{"compound": "Ga₂S₃", "space_group": "Cmc2₁", "method": "r2SCAN meta-GGA", "total spin moment per formula unit [μB]": 0.00}
{"compound": "Fe₂Pd₈Pt", "space_group": "C2/m", "method": "r2SCAN meta-GGA", "total spin moment per formula unit [μB]": 9.75}
{"compound": "CuGeIn₂O₆", "space_group": "P2₁/m", "method": "r2SCAN meta-GGA", "remark": "the magnetic order is undecided", "total spin moment per formula unit [μB]": 0.33}
{"compound": "BeHN", "space_group": "P4/nmm", "method": "vdW-DF-cx", "total spin moment per formula unit [μB]": 0.00}
{"compound": "Y6CrGe", "space_group": "P4/mmm", "method": "r2SCAN meta-GGA", "total spin moment per formula unit [μB]": 1.15}
{"compound": "Ga₄Ir₄KLa", "space_group": "P4/mmm", "method": "GGA-PBE", "total spin moment per formula unit [μB]": 0.00}
{"compound": "CoCu₄Pt₃", "space_group": "C2/m", "method": "HSE06 hybrid DFT", "remark": "another spin order may be lower", "total spin moment per formula unit [μB]": 2.45}
{"compound": "Re₂STe₇V₂", "space_group": "P3m1", "method": "rVV10", "remark": "another spin order may be lower", "total spin moment per formula unit [μB]": 3.17}